Computed values

neodymium gold silicide NdAu2Si2 (No. 139) | r2SCAN meta-GGA | reflection dip wavelength λ_dip: 550 nm | minimum reflectance of the dip: 49 %
Cu3TaTeSe3 (No. 160), As atom occupying a Se lattice site (As_Se) | the study of a defect (r2SCAN, against HSE06's band edges) | defect formation energy for a midgap Fermi level, minimized over the allowed atomic chemical potentials: 0.52 eV